Calculated properties

K7BaLu2B15O30 (space group R32) by r²SCAN => r2SCAN gap without the coupling 4.91 eV